First-principles data

compound, space group, system, expt., theory, remark, result
Pd-Pt compound Pd3Pt4, "Immm, #71", -, -, r²SCAN, -, density 17.2 g/cm³
Nb4Fe2C (niobium iron carbide), "Fd-3m, #227", -, -, r²SCAN, -, iron electric field gradient (Vzz) -1.96 ×10²¹ V/m²; asymmetry parameter of the electric field gradient at Fe 0.42; carbon electric field gradient (Vzz) 0.07 ×10²¹ V/m²; asymmetry parameter of the electric field gradient at C 0.99
HgIn2Te3Se, P1, -, -, r²SCAN+rVV10, -, ΔEf -0.42 eV/atom
Rb2Ca2SbP, P4mm, -, -, r²SCAN + SOC, -, r²SCAN energy gap with spin-orbit interaction 1.91 eV
BaSn(PO4)2, C2/m, "(11-2) surface, ending in O over O and 2 O, from the bulk band edges", -, r²SCAN, -, CBM depth below vacuum 3.17 eV
CaAgIrF6 (calcium silver iridium fluoride), "P-31c, #163", -, -, r²SCAN, -, ⟨q_Bader⟩(Ag) 0.83 e; ⟨q_Bader⟩(Ca) 1.70 e; ⟨q_Bader⟩(Ir) 1.70 e; ⟨q_Bader⟩(F) -0.71 e
Ti2Ge3Si(001) surface, "Pmma, #51", "Ge-terminated, with Ti, pattern: 1 of 2 that end so beneath", -, r²SCAN, -, "surface relaxation Δz of the outer Ge atoms (relative to the slab center, outward positive) -0.07 Å"
Nb2CoAu, P4/mmm, -, -, r²SCAN, -, magnitude of e²qQ/h at the Co site 22.9 MHz; highest Co NQR frequency 4.90 MHz
P2S7, P21/c, electrons, -, HSE06 + SOC, -, Seebeck coefficient S at T = 900 K and doping concentration 1e+18 cm⁻³ -713 uV/K; Seebeck coefficient S at T = 900 K and doping concentration 1e+19 cm⁻³ -515 uV/K; Seebeck coefficient S at T = 900 K and doping concentration 1e+20 cm⁻³ -317 uV/K; Seebeck coefficient S at T = 900 K and doping concentration 1e+21 cm⁻³ -122 uV/K
CuSi2P3, "Cc, #9", -, -, r²SCAN, -, net spin moment 0.00 μB/atom
ScHfN (scandium hafnium nitride), "P3m1, #156", -, -, r²SCAN, -, ΔEf -1.36 eV/atom
Hf-Zr-Al compound Hf3ZrAl8, "R3m, #160", -, -, r²SCAN, -, 5d-projected electron count per Hf site in the occupied bands 3.2; Hf 5d-band center vs. EF (occupied states) -2.00 eV; 4d-projected electron count per Zr site in the occupied bands 3.2; Zr 4d-band center vs. EF (occupied states) -1.86 eV; 3p-projected electron count per Al site in the occupied bands 2.3; Al 3p-band center vs. EF (occupied states) -4.02 eV
HgZn2S2Se, "Imm2, #44", -, -, r²SCAN, -, lowest optical phonon frequency at Γ (imaginary shown as negative) 28.72 cm⁻¹
Mg(N3)2·6H2O, "Fmmm, #69", -, -, r²SCAN+rVV10, -, hole effective mass along b 4.0 m₀; effective mass of holes in the a direction 4.5 m₀
NdNiSi2 (neodymium nickel silicide), "Cmcm, #63", "(110) facet, no spin", -, r²SCAN, -, specific surface energy 1.47 J/m^2
Sb6TeSe3, "Pm, #6", -, -, SCAN, -, calculated band gap 0.00 eV
YGaO3 (yttrium gallium oxide), "P63/mmc, #194", -, -, r²SCAN, -, me* 0.38 m₀
B2 CoGa, Pm-3m, "+3% biaxial strain in the (111) plane, other dimensions held", -, HSE, -, lowest optical phonon frequency at Γ (imaginary shown as negative) 195.6 cm⁻¹
Cd4ZnSeTe4(010) surface, "Cm, #8", 8.9 Å film, -, r²SCAN, -, CBM depth below vacuum 3.73 eV
Pm-3m ScF3(100) contacted by Fm-3m Al(100), -, -, -, r²SCAN+rVV10 with HSE06 band edges, this method failed a lab check: a barrier's change between two metals on one substrate, φBn 1.46 eV; φBp 7.34 eV
NaLaGa4S8 (sodium lanthanum gallium sulfide), "Fddd, #70", "Zr_{La} defect, site 8a at 0.12 0.12 0.12", -, HSE, -, E(0/+) - E_VBM 2.00 eV; E_CBM - E(0/+) 1.22 eV
CoRuSi (cobalt ruthenium silicide), "Pnma, #62", -, -, r²SCAN, -, bulk elastic modulus 232 GPa
Cr-Ir-Zn compound Cr2Ir3Zn, "P4/mmm, #123", -, -, r²SCAN, -, density of states at the Fermi energy including spin-orbit interaction 0.76 per eV per atom; spin-orbit-corrected cohesive energy E_coh 4.85 eV/atom
spinel Y2MgS4, Fd-3m, "Ho on Y's site, in the growth that favours it most", -, r²SCAN with HSE06 band edges, -, defect formation energy with EF halfway between the VBM and CBM 0.04 eV
Ba2SrIr3O12 (barium strontium iridium oxide), "Cm, #8", -, -, r²SCAN, -, ⟨q_Bader⟩(Ba) 1.67 e; ⟨q_Bader⟩(Sr) 1.65 e; ⟨q_Bader⟩(Ir) 2.23 e; ⟨q_Bader⟩(O) -0.97 e
zinc-blende aluminum arsenide, "F-43m, #216", -, "smallest direct gap = 2.95 eV (zincblende, 300 K)", r²SCAN, -, calculated lowest direct bandgap 2.63 eV
Cu3Au-type TiZn3, -, -, -, r²SCAN, without LO-TO splitting, highest Γ-point phonon frequency 267 cm⁻¹
AlCr3VS8 (aluminum chromium vanadium sulfide), "R3m, #160", at 600 K, -, r²SCAN, -, percentage ratio of third-order to harmonic forces under classical thermal sampling 25; percentage contribution of four-phonon processes to the scattering of heat-carrying phonons 6; Wigner coherence term as a percentage of total κL 6
Cu2CdSiTe2S2, "Fmm2, #42", H_{i} defect, -, HSE, -, E(-/+) - E_VBM 0.66 eV; E_CBM - E(-/+) 0.51 eV
Ag2GeS3, "Cmc21, #36", -, -, r²SCAN, -, conduction-band density-of-states effective mass 0.19 m₀; effective density of states for electrons at T = 300 K 2.1e+18 per cm³; ΔE to next CB 1.04 eV; hole effective mass mh* 1.2 m₀; hole density-of-states effective mass 1.9 m₀; hole effective density of states (Nv) at 300 K 6.5e+19 per cm³
HfO2, Pca21, Al on Hf's site next to Ta on Hf's site, -, HSE, -, binding energy (isolated defects minus complex) for EF = Ev + Eg/2 0.41 eV; binding energy (isolated defects minus complex) for neutral pair from neutral constituents 4.06 eV
NaGa3Te5 (sodium gallium telluride), "R32, #155", -, -, r²SCAN+rVV10 shifted to the HSE06 gap, -, "calculated blueshift of the absorption onset from the bandgap 0.16 eV; E_onset (direct absorption, α = 10/μm) 2.68 eV; absorption coefficient at 589 nm from direct transitions 2.3 per μm; theoretical maximum power conversion efficiency of a 0.5 μm thick solar cell from direct absorption 20.7 %"